Calculated properties

When C6H7BrO4 (P-1) is calculated with r²SCAN+rVV10, the cell volume V (Z = 2) is 367.6 Å³.
We ran PET-MAD-S 1.6 (machine-learned potential) on Bi$_{2}$Pd$_{4}$AgY (P4/mmm) and found that its cell volume V (8 atoms) is 156.8 Å³ and its volume per atom is 19.60 Å³.
We ran DFT-r2SCAN on Pt$_{2}$VTa (P4/mmm) and found that its cell volume V (4 atoms) is 60.27 Å³.
We ran r²SCAN+rVV10 on W$_{4}$La$_{12}$O$_{25}$Cl$_{10}$ (P1) and found that its cell volume V is 821.6 Å³ and its number of formula units Z is 1.